Simulation summary

Compound  Symmetry  Functional  Remark  Result
NbWS2Se2  P-6m2  GFN1-xTB (tight binding)  -  volume of the unit cell 104.2 Å³; number of atoms in the cell 6
Cs2BiGaF6  C2/m  DFT-r2SCAN  -  conventional cell volume (40 atoms) 901.6 Å³
Nb3Be3Ga2  Cmcm  DFT-r2SCAN  -  unit cell volume (32 atoms) 428.8 Å³
InSbTeO6  P312  DFT (LDA)  doubtful: it relaxed to a cell whose proportions differ from the given one's by over 8%  unit-cell volume (Z = 1) 137.7 Å³
LuScTe2BrCl  Pmm2  r2SCAN+D3(BJ)  -  cell volume 186.2 Å³; number of atoms in the cell 6
Mo2Ge3  P-4c2  DFT-r2SCAN  -  unit cell volume (20 atoms) 334.4 Å³
HgPb2  I4/mcm  DFT-r2SCAN  -  unit cell volume 350.2 Å³; number of atoms in the cell 12
rock salt SnSe  -  PET-OMat-S (machine-learned potential)  -  conventional cell volume 222.2 Å³; number of atoms in the cell 8; volume per atom 27.77 Å³
CaPt3  Pm-3m  DFT-r2SCAN  -  volume of the unit cell 67.32 Å³; number of atoms in the cell 4
Sc2Ag2Cu2CdIn  P-4m2  DFT (LDA)  -  unit-cell volume (8 atoms) 133.4 Å³
IrS2  Pnma  RPBE  -  unit cell volume 419.5 Å³; number of formula units Z 8
rhombohedral LaFeO3  -  DFT-PBEsol  doubtful  unit-cell volume (hexagonal axes, Z = 6) 335.7 Å³